{"compound": "TiNiTe4", "space_group": "P2/m", "method": "DFT-PBEsol", "unit cell volume (Z = 1) [Å³]": 144.9}
{"compound": "Zr2RuSi", "space_group": "P63/mmc", "method": "DFT-PBEsol", "unit cell volume [Å³]": 146.7, "number of atoms in the cell": 8}
{"compound": "intermetallic LaYPdZn", "space_group": "F4̄3m, #216", "method": "DFT-PBEsol", "unit cell volume (Z = 4) [Å³]": 367.2}
{"compound": "RhCo3Ir5", "space_group": "Imm2", "method": "MACE-MPA-0 (machine-learned potential)", "unit cell volume [Å³]": 241.9, "number of atoms in the cell": 18}
{"compound": "Bi₃Ta₁₂SbO₃₆", "space_group": "Cm, #8", "method": "r2SCANh", "unit cell volume [Å³]": 1369, "number of atoms in the cell": 104}
{"compound": "La7Se8", "space_group": "Fm-3m", "method": "DFT-r2SCAN", "unit cell volume (60 atoms) [Å³]": 1811}
{"compound": "La2NpHfN4", "space_group": "P2/m", "method": "DFT-r2SCAN", "unit cell volume [Å³]": 123.0, "number of atoms in the cell": 8}
{"compound": "TiReO4", "space_group": "C2/m", "method": "DFT-r2SCAN", "unit cell volume (24 atoms) [Å³]": 255.4}
{"compound": "α-TiAu", "method": "BEEF-vdW", "unit cell volume (4 atoms) [Å³]": 69.53}
{"compound": "wolframite-type MgWO₄", "space_group": "P2/c, #13", "method": "r2SCAN+rVV10", "unit cell volume (12 atoms) [Å³]": 129.9, "volume per atom [Å³]": 10.82}
{"compound": "Sc6PdAl3", "space_group": "P21/m", "method": "DFT-r2SCAN", "unit cell volume [Å³]": 402.4, "number of formula units Z": 2, "volume per atom [Å³]": 20.12}
{"compound": "Ta₂MoC₃ (tantalum molybdenum carbide)", "space_group": "I4/mmm, #139", "method": "DFT-PBE", "unit cell volume (Z = 2) [Å³]": 132.0}
{"compound": "Ag₄HfTe₃S", "space_group": "Cm, #8", "method": "r2SCAN+rVV10+SOC", "unit cell volume (18 atoms) [Å³]": 500.1, "volume per atom [Å³]": 27.79}
{"compound": "GaB₂N₂P", "space_group": "Amm2, #38", "method": "r2SCAN+rVV10", "unit cell volume [Å³]": 313.2, "number of atoms in the cell": 24}
{"compound": "NaAgO2", "space_group": "C2/c", "method": "DFT-PBEsol", "unit cell volume [Å³]": 240.9, "number of formula units Z": 4}
{"compound": "intermetallic CaMgZn", "space_group": "Amm2, #38", "method": "DFT-r2SCAN", "unit cell volume [Å³]": 566.6, "number of atoms in the cell": 24}
{"compound": "C₁₀Br₈", "space_group": "P2₁/c, #14", "method": "rVV10", "unit cell volume [Å³]": 754.4, "number of formula units Z": 2, "volume per atom [Å³]": 20.95}
{"compound": "MgHg₂Se₂Te", "space_group": "Imm2, #44", "method": "DFT-PBEsol", "unit cell volume (12 atoms) [Å³]": 359.2, "volume per atom [Å³]": 29.93}
{"compound": "Bi2MgTe4", "space_group": "R-3m", "method": "r2SCAN+rVV10", "unit cell volume (hexagonal axes, 21 atoms) [Å³]": 692.4, "volume per atom [Å³]": 32.97}
{"compound": "monoclinic BaBiO₃", "space_group": "C2/m, #12", "method": "DFT-r2SCAN", "unit cell volume [Å³]": 332.3, "number of atoms in the cell": 20, "volume per atom [Å³]": 16.62}
{"compound": "ZnBi₂Te (zinc bismuth telluride)", "space_group": "R3m, #160", "method": "rev-vdW-DF2", "unit cell volume (hexagonal axes) [Å³]": 405.9, "number of formula units Z": 3}
{"compound": "Sn₂GeO₆", "space_group": "P4₂22, #93", "method": "r2SCAN+rVV10", "unit cell volume (36 atoms) [Å³]": 452.9}
{"compound": "Mo2ZrTiN4", "space_group": "P4mm", "method": "SevenNet-l3i5 (machine-learned potential)", "unit cell volume [Å³]": 85.04, "number of formula units Z": 1, "volume per atom [Å³]": 10.63}
{"compound": "NbTi₂MoC₄ (niobium titanium molybdenum carbide)", "space_group": "Cmm2, #35", "method": "MACE-MPA-0 (machine-learned potential)", "unit cell volume [Å³]": 175.1, "number of formula units Z": 2, "volume per atom [Å³]": 10.95}
{"compound": "Sr₃MgO (strontium magnesium oxide)", "space_group": "Pm3̄m, #221", "method": "OFR2", "unit cell volume (5 atoms) [Å³]": 146.4, "volume per atom [Å³]": 29.27}
{"compound": "MnV₂O₅ (manganese vanadium oxide)", "space_group": "Cmcm, #63", "method": "r2SCAN+U", "unit cell volume [Å³]": 422.1, "number of atoms in the cell": 32}
{"compound": "TiS3", "space_group": "Cmcm", "method": "rev-vdW-DF2", "unit cell volume (16 atoms) [Å³]": 297.6}
{"compound": "Y₂Mo₃Si₄ (yttrium molybdenum silicide)", "space_group": "P2₁/c, #14", "method": "DFT-r2SCAN", "unit cell volume [Å³]": 301.9, "number of formula units Z": 2}
{"compound": "FeCo3Ni3", "space_group": "R3m", "method": "DFT-r2SCAN", "unit cell volume (hexagonal axes, Z = 3) [Å³]": 226.8, "volume per atom [Å³]": 10.80}
{"compound": "cerussite (PbCO₃)", "space_group": "Pnma, #62", "method": "DFT-r2SCAN", "unit cell volume [Å³]": 269.8, "number of formula units Z": 4}
{"compound": "HfZrSe₄ (hafnium zirconium selenide)", "space_group": "P4̄m2, #115", "method": "DFT-PBE", "unit cell volume [Å³]": 145.0, "number of formula units Z": 1}
{"compound": "HfSn₃Si₂Ge₂O₁₆", "space_group": "Pmm2, #25", "method": "MACE-MPA-0 (machine-learned potential)", "unit cell volume (24 atoms) [Å³]": 255.7}